[r²SCAN+rVV10] Cmcm YSi(001) on Pm-3m HoTl(110): interfacial work of separation = 1.97 J/m^2, shortest interatomic distance across the interface = 2.75 Å, contact potential difference Φ(YSi) − Φ(HoTl) = -0.530 eV
[r²SCAN+rVV10] MgAl2C2(0001) with a HoMg(111) overlayer (remark: this method failed a lab check: work of separation): interfacial work of separation = 1.76 J/m^2
[r²SCAN+rVV10] R-3m NaScO2(0001) on Fm-3m K2S(111): interfacial work of separation = 0.99 J/m^2, shortest interatomic distance across the interface = 2.55 Å, interfacial dipole = -1.99 eV
[r²SCAN+rVV10] P42/mnm IrO2(110) on Pbca ZnSb(001) (remark: this method failed a lab check: work of separation): interfacial work of separation = 1.92 J/m^2